## Nb5As6 (P63/mcm)
r2SCAN meta-GGA results
cell volume (Z = 2): 415.1 Å³
volume per atom: 18.87 Å³

## Ta3TiSi2 (Fmm2)
mBEEF results
unit-cell volume (24 atoms): 371.4 Å³
volume per atom: 15.47 Å³

## Al4N3P (Cm)
DFT-LDA results
unit-cell volume (16 atoms): 196.3 Å³

## GeBiTe3 (R-3)
rev-vdW-DF2 results
cell volume V (hexagonal axes, 30 atoms): 1008 Å³

## RhSb (Pnma)
r2SCAN meta-GGA results
conventional cell volume (8 atoms): 149.3 Å³

## RhTaP (Pnma)
optB86b-vdW results
volume of the conventional unit cell (Z = 4): 169.6 Å³

## Al2ScIn3N6 (P31m)
DFT (PBEsol) results
conventional cell volume: 161.2 Å³
number of atoms in the cell: 12
volume per atom: 13.43 Å³

## Al13Mg3O2 (P4mm)
r2SCAN meta-GGA results
volume of the conventional unit cell (36 atoms): 541.4 Å³
volume per atom: 15.04 Å³

## Ca2HfS2Se2 (I4/mmm)
DFT (PBEsol) results
conventional cell volume (Z = 2): 346.7 Å³
volume per atom: 24.76 Å³

## CaThP2O8 (P-1)
r2SCAN meta-GGA results
conventional cell volume: 287.5 Å³
number of formula units Z: 2

## Pr2GeAs (Cmcm)
r2SCAN meta-GGA results
cell volume V: 437.9 Å³
number of atoms in the cell: 16

## CSi3 (P-4m2)
DFT (PBE) results
cell volume (4 atoms): 59.77 Å³